Simulation summary

[DFT-PBEsol] monoclinic TaNbO5 in Cm, No. 8: conventional cell volume (Z = 2) = 193.7 Å³
[PET-OMAD-S (machine-learned potential)] rhombohedral InGa2B2Sb5 in R3m, No. 160: conventional cell volume (hexagonal axes) = 747.9 Å³, number of atoms in the cell = 30
[DFT-PBEsol] diamond cubic tin: conventional cell volume (8 atoms) = 278.4 Å³
[DFT-r2SCAN] MgMnGe in P4/nmm: conventional cell volume (Z = 2) = 105.1 Å³
[DFT-r2SCAN] orthorhombic Ba4PtZn3 in Pmm2, No. 25: conventional cell volume (Z = 1) = 272.3 Å³
[r2SCAN+rVV10] rhombohedral indium monotelluride in R3m, No. 160: conventional cell volume (hexagonal axes, Z = 6) = 429.2 Å³, volume per atom = 35.77 Å³
[DFT-r2SCAN] triclinic Be4Cl3F5 in P1, No. 1: conventional cell volume (Z = 1) = 190.1 Å³
[DFT-r2SCAN] tetragonal KO8 in I4mm, No. 107: conventional cell volume = 272.5 Å³, number of formula units Z = 2